orthorhombic Al4 Cu2 Ni1 Pt1 (No. 42) was studied in r²SCAN, where its unit-cell volume (64 atoms) equals 830.5 Å³.

cubic Ag2 In1 Mg1 (No. 225) was studied in LDA, where its unit-cell volume equals 281.9 Å³, its number of formula units Z equals 4 and its volume per atom equals 17.62 Å³.

Within PET-MAD-S 1.6 (machine-learned potential), monoclinic Al3 Rh7 (No. 12) is found to have a unit-cell volume (20 atoms) of 271.3 Å³.

Within LDA, orthorhombic H3 Mn1 Sn1 (No. 63) (remark: doubtful: it relaxed to a cell whose proportions differ from the given one's by over 8%) is found to have a unit-cell volume of 178.6 Å³ and a number of formula units Z of 4.

Within GGA-PBEsol, rhombohedral ordered PtP1.75Sb0.25 (No. 146) is found to have a unit-cell volume (hexagonal axes) of 585.6 Å³ and a number of atoms in the cell of 36.

tetragonal Ag1 Ni1 Te1 (No. 129) was studied in LDA, where its unit-cell volume (6 atoms) equals 103.6 Å³.

Nb3N2O3 (Cmc21) was studied in MACE-MPA-0 (machine-learned potential) (remark: doubtful: it relaxed to a cell whose proportions differ from the given one's by over 8%), where its unit-cell volume (Z = 4) equals 415.1 Å³ and its volume per atom equals 12.97 Å³.

monoclinic Mn1 Sn1 (No. 12) was studied in MACE-MPA-0 (machine-learned potential), where its unit-cell volume equals 298.7 Å³, its number of formula units Z equals 8 and its volume per atom equals 18.67 Å³.